Simulation summary

[r2SCAN+D3(BJ)] PdO2F5 [P1] (remark: doubtful: two programs disagree under rev-vdW-DF2): b = 4.772 angstrom, minimum distance from O to its nearest neighbors = 1.165 angstrom, longest O–neighbour distance in the first coordination sphere = 1.165 angstrom